Computed values

K3C4S (space group P-3m1) by r2SCAN+rVV10, for the best-conducting or the mean polarisation => interband onset energy (interband ε₂ = 1, best-conducting or average polarisation) 2.83 eV, ħω_p of the lowest plasmon (most conductive polarisation or polarisation average) 1.60 eV